Simulation summary

Crystal & Symmetry & Theory & Result \\
\hline
Pa$_2$Br$_5$ & P2$_1$/m, #11 & r2SCAN+rVV10 & electron effective mass 17.00 m_e \\
BaFe2(P2O7)2 & P-1 & r2SCAN+U shifted to the HSE06 gap & refractive index at 589 nm (at 36° from c) 1.70; refractive index at 589 nm (at 51° from b) 1.72; refractive index at 589 nm (at 41° from a) 1.74 \\